Computed values

According to r²SCAN, on the structure from r²SCAN, of the electrons alone, at long wavelengths, W₂Li₂O₇ [P1̄] has a refractive index in r2SCAN of 1.865 and a birefringence in r2SCAN of 0.204.